DFT results

1. IrBa3O6 [C2/m]: r2SCAN shifted to the HSE06 gap calculated onset above band gap 0.37 eV, onset of direct absorption at 10 per μm 2.42 eV, direct absorption at 589 nm 0.31 per μm, efficiency of an ideal solar cell 0.5 μm thick by direct absorption 14.9 %
2. BiSc6P2Te3 [C2/m]: r2SCAN mean Bader charge (Sc) 1.60 e, mean Bader charge (Bi) -1.52 e, mean Bader charge (P) -2.04 e, mean Bader charge (Te) -1.33 e
3. Pt2Mo2Se5Te3 [P3m1]: rVV10 elastic constant C44 18.51 GPa, Poisson's ratio (Hill average) 0.278
4. AlLaS3 [Pna2_1]: r2SCAN distance to the next valence band 0.00 eV